With GGA-PBEsol, we obtain for NaBaCeNbO6 (space group F-43m) a cell volume (40 atoms) of 593.3 Å³.
With r2SCAN+rVV10, we obtain for CdIn2O2Br4 (space group P21/c) a cell volume of 442.8 Å³ and a number of formula units Z of 2.
Calculations on MgZnMo2As4 (space group P-3m1) with GGA-PBEsol yield a cell volume of 139.3 Å³ and a number of formula units Z of 1.
With r²SCAN, we obtain for Rh4ScZn3 (space group R-3m) a cell volume (hexagonal axes, Z = 3) of 336.5 Å³.